Computed values

According to r²SCAN, tetragonal V2In (No. 139) has a unit-cell volume (6 atoms) of 95.22 Å³.
At the r²SCAN level, Al2Sc3Ga2N7 (I4mm) shows a cell volume of 282.9 Å³, a number of atoms in the cell of 28 and a volume per atom of 10.10 Å³.
According to PBE, wurtzite InAs has a unit cell volume (Z = 2) of 117.6 Å³ and a volume per atom of 29.41 Å³.
At the r²SCAN level, orthorhombic MoPAs (No. 36) shows a cell volume V of 190.0 Å³ and a number of formula units Z of 4.
According to r2SCAN+D3(BJ), Ga2AlBAs4 (P3m1) has a volume of the conventional unit cell (Z = 1) of 162.0 Å³.
According to PET-OMat-S (machine-learned potential), trigonal C7Ge4Si (No. 156) has a unit cell volume (Z = 1) of 136.0 Å³.
At the LDA level, cubic Zr3TiO8 (No. 215) shows a unit cell volume of 126.1 Å³, a number of formula units Z of 1 and a volume per atom of 10.51 Å³.
At the OFR2 level, tetragonal TlSe shows a unit cell volume of 448.2 Å³ and a number of formula units Z of 8.
According to r²SCAN, hexagonal SrSmAl6 (No. 187) has a conventional cell volume of 175.2 Å³ and a number of atoms in the cell of 8.
According to r2SCAN+rVV10, monoclinic MoO3·H2O (No. 4) has a unit-cell volume (Z = 2) of 139.0 Å³.
According to PBEsol, PbSi5C6 (P3m1) has a unit cell volume of 137.9 Å³ and a number of formula units Z of 1.
At the r²SCAN level, tetragonal Li2BeO2 (No. 122) shows a unit cell volume (Z = 4) of 146.0 Å³.
At the PBEsol level, monoclinic ordered In0.75Ga0.25N (No. 6) shows a unit-cell volume (8 atoms) of 115.1 Å³.
At the GFN1-xTB (tight binding) level, Nb3SnS8 (R3m) (remark: doubtful: it relaxed to a cell whose proportions differ from the given one's by over 8%) shows a unit cell volume (hexagonal axes, Z = 3) of 593.0 Å³ and a volume per atom of 16.47 Å³.
According to r2SCAN+rVV10, delafossite LuAgO2 (No. 166) has a conventional cell volume (hexagonal axes) of 184.9 Å³ and a number of atoms in the cell of 12.
At the PBE level, cubic NaBaTiBiO6 (No. 216) shows a conventional cell volume of 546.9 Å³ and a number of atoms in the cell of 40.